Al2Ga3N3SbAs (#8)
functional: LDA
remark: doubtful: it includes the strain energy of another functional's geometry
formation energy referenced to the Cm phases of Ga3Al2N3As2 and Ga3Al2N3Sb2: 54.32 meV per atom